DFT results

We ran DFT (r2SCAN) on Aurivillius-phase strontium bismuth tantalate [#36] (at 300 kelvin) and found that its 50% thermal conductivity accumulation frequency is 117 cm^-1 and its 90% thermal conductivity accumulation frequency is 438 cm^-1. When γ-tellurium dioxide [#19] (at 300 kelvin) is calculated with DFT (r2SCAN), the 50% thermal conductivity accumulation frequency is 38 cm^-1 and the 90% thermal conductivity accumulation frequency is 185 cm^-1. We ran r²SCAN+U on NiP₂O₇ [#4] (at 600 kelvin) and found that its 50% thermal conductivity accumulation frequency is 83 cm^-1 and its 90% thermal conductivity accumulation frequency is 333 cm^-1. When orthorhombic ytterbium fluoride (at 300 kelvin) is calculated with DFT (r2SCAN), the 50% thermal conductivity accumulation frequency is 55 cm^-1 and the 90% thermal conductivity accumulation frequency is 171 cm^-1. We ran DFT (r2SCAN) on lanthanum lutetium oxide (LaLuO₃) [#62] (at 300 kelvin) and found that its 50% thermal conductivity accumulation frequency is 48 cm^-1 and its 90% thermal conductivity accumulation frequency is 214 cm^-1. We ran DFT (r2SCAN) on TaIrSi [F-43m] (at 600 K) and found that its 50% thermal conductivity accumulation frequency is 72 cm^-1 and its 90% thermal conductivity accumulation frequency is 141 cm^-1. When CuAuIn₂Te₄ [#82] (at 300 kelvin) is calculated with r²SCAN+rVV10, the 50% thermal conductivity accumulation frequency is 19 cm^-1 and the 90% thermal conductivity accumulation frequency is 65 cm^-1. We ran r²SCAN+rVV10 on Ba₂SrI₆ [#189] (at 300 kelvin) and found that its 50% thermal conductivity accumulation frequency is 29 cm^-1 and its 90% thermal conductivity accumulation frequency is 85 cm^-1.